Calculated properties

r²SCAN run on Zr3Cd3O (Fd-3m) finished: volume of the unit cell = 2062 Å³, number of formula units Z = 16
r²SCAN+rVV10 run on orthorhombic RhScSi (Pnma) finished: unit cell volume = 189.5 Å³, number of atoms in the cell = 12
r²SCAN run on tetragonal AgRh6Cr (P4/mmm) finished: cell volume = 112.0 Å³, number of formula units Z = 1
rev-vdW-DF2 run on trigonal Ge2Ga2Te5 (P-3m1) finished: conventional cell volume = 245.7 Å³, number of formula units Z = 1
SOGGA11 run on MgScGa6 (P4/mmm) finished: unit cell volume = 149.4 Å³, number of formula units Z = 1
MS-PBEl run on orthorhombic Pt2Nb (Immm) finished: cell volume (Z = 2) = 93.27 Å³, volume per atom = 15.54 Å³
vdW-DF-cx run on cubic HgY (Pm-3m) finished: unit-cell volume (Z = 1) = 48.40 Å³, volume per atom = 24.20 Å³
r²SCAN run on PrCo2As2 (I4/mmm) finished: unit-cell volume = 167.9 Å³, number of atoms in the cell = 10
PBEsol run on Zr2Ni2Sn (Cmmm) finished: cell volume = 171.5 Å³, number of formula units Z = 2
PBEsol run on trigonal RuK2O2F (P-3m1) finished: conventional cell volume = 82.69 Å³, number of atoms in the cell = 6
HSE06+D3(BJ) run on YAl2B5N8 (P3m1) finished: cell volume V (16 atoms) = 167.1 Å³, volume per atom = 10.44 Å³
PBE run on HgCl (I4/mmm) finished: volume of the conventional unit cell (8 atoms) = 251.7 Å³, volume per atom = 31.46 Å³